DFT results

We ran r²SCAN+D4 on ordered Se4I0.5Br0.5 (P1) and found that its unit cell volume is 300.3 Å³, its number of atoms in the cell is 10 and its volume per atom is 30.03 Å³.